DFT results

r2SCAN meta-GGA run on amorphous HfSiO4 covered by Pt3Y (remark: a learned potential made the glass) finished: work function of the parted electrode = 3.389 eV, unrelaxed work of separation = 1.606 J/m²
r2SCAN meta-GGA run on amorphous HfO2 covered by crystalline TiAlN2, with 7 interfacial O atoms per nm² (remark: a learned potential made the glass) finished: work function of the parted electrode = 6.354 eV
r2SCAN meta-GGA run on amorphous HfO2 covered by Pt3Si (remark: a learned potential made the glass) finished: work function of the parted electrode = 5.17 eV, unrelaxed work of separation = 1.39 J/m²
r2SCAN meta-GGA run on amorphous ZrO2 covered by largely disordered Ir3Tl, with 7 interfacial O atoms per nm² (remark: a learned potential made the glass) finished: work function of the parted electrode = 4.571 eV